PBEsol gives ZrRu5Si4 in P4/mmm a volume of the unit cell of 132.2 Å³ and a number of formula units Z of 1.